PBEsol predicts that SrMgZn2H4F4 (Cmmm) has a conventional cell volume of 285.2 Å³, a number of formula units Z of 2 and a volume per atom of 11.88 Å³.
r²SCAN predicts that CsCl-type ZnLa (Pm-3m) has a volume of the conventional unit cell of 52.88 Å³ and a number of formula units Z of 1.
OFR2 gives Al4ZnSb4S (R3m) a cell volume (hexagonal axes) of 818.1 Å³, a number of formula units Z of 3 and a volume per atom of 27.27 Å³.
HSEsol gives Al7Se10 (R32) a volume of the unit cell (hexagonal axes) of 2567 Å³ and a number of formula units Z of 6.
r²SCAN gives CdScNaF6 (P3) a cell volume V (9 atoms) of 98.90 Å³.
MS1 gives RbClF2 (R-3m) a cell volume V (hexagonal axes) of 322.6 Å³ and a number of formula units Z of 3.
r²SCAN gives ZnCs4Se3 (P21/m) a unit-cell volume (Z = 2) of 682.4 Å³.
r²SCAN+rVV10 gives NaI (Fm-3m) a unit cell volume (Z = 4) of 261.8 Å³.
r²SCAN+U predicts that Ni3V2O6 (P-1) has a unit cell volume of 109.4 Å³ and a number of atoms in the cell of 11.
r²SCAN gives Sn2BiNaS4 (Fmm2) a conventional cell volume (32 atoms) of 789.1 Å³.
r²SCAN gives NdZnSi (P-6m2) a unit cell volume of 63.75 Å³ and a number of atoms in the cell of 3.
PBE gives D022 TiAl3 (I4/mmm) a unit cell volume (8 atoms) of 127.7 Å³.
r²SCAN+U+rVV10 predicts that TlFe2Br6Cl2 (P-3) has a unit cell volume of 375.2 Å³ and a number of atoms in the cell of 11.
LDA gives Ni2CuSn (I-4m2) a cell volume V (Z = 2) of 99.03 Å³.
r²SCAN+U gives VAl2O5 (Cmcm) a volume of the conventional unit cell of 321.3 Å³, a number of atoms in the cell of 32 and a volume per atom of 10.04 Å³.
PBEsol predicts that SnZn2Se2Te (Imm2) has a unit-cell volume (12 atoms) of 267.1 Å³.
MACE-MPA-0 (machine-learned potential) predicts that Ti4WIn3 (P4/mmm) has a cell volume V (8 atoms) of 148.8 Å³ and a volume per atom of 18.60 Å³.
r²SCAN+rVV10 predicts that RhMo2S2Se4 (P3m1) has a unit-cell volume (Z = 1) of 184.4 Å³.
r²SCAN predicts that AlGa4N2As3 (R3m) has a unit-cell volume (hexagonal axes, Z = 3) of 531.6 Å³.
PBE gives GaScO3 (Cm) a cell volume (20 atoms) of 232.2 Å³ and a volume per atom of 11.61 Å³.
PET-OMat-S (machine-learned potential) predicts that ZnPdIrCa2 (Imm2) has a unit cell volume (Z = 2) of 211.0 Å³ and a volume per atom of 21.10 Å³.
PET-MAD-S 1.6 (machine-learned potential) gives Sn4CdCu3La2 (P-4m2) a volume of the conventional unit cell of 225.3 Å³ and a number of atoms in the cell of 10.
PET-OMat-S (machine-learned potential) predicts that ZnSbP (R3m) has a cell volume (hexagonal axes) of 190.4 Å³ and a number of atoms in the cell of 9.
LDA predicts that Al6Ni5 (Immm) has a unit cell volume (Z = 2) of 267.0 Å³.
PBEsol predicts that BeHg3CdTe5 (R3m) has a unit cell volume (hexagonal axes) of 960.4 Å³ and a number of formula units Z of 3.
rev-vdW-DF2 gives TiW3Si5 (Cm) a unit cell volume (Z = 2) of 253.5 Å³.
PET-MAD-S 1.6 (machine-learned potential) predicts that Ag2GeSSe2 (Imm2) has a unit cell volume of 291.2 Å³, a number of atoms in the cell of 12 and a volume per atom of 24.26 Å³.
MACE-MPA-0 (machine-learned potential) gives RbLiCd3O4 (Cm) a volume of the unit cell (18 atoms) of 295.6 Å³.
r²SCAN gives AuLiH2S2 (Pm) a volume of the conventional unit cell (6 atoms) of 98.34 Å³.
PET-OMat (a learned potential that was trained on PBE), at its own relaxed structure and not DFT's gives eta-TiNi3 (P63/mmc) a cell volume of 186.6 Å³ and a number of atoms in the cell of 16.
rigid-ion Morse (force field) predicts that TiGeO4 (Cmmm) has a unit cell volume of 119.1 Å³ and a number of formula units Z of 2.
revTPSS predicts that Sc6Se3S4 (R3) has a conventional cell volume (hexagonal axes, Z = 3) of 769.1 Å³.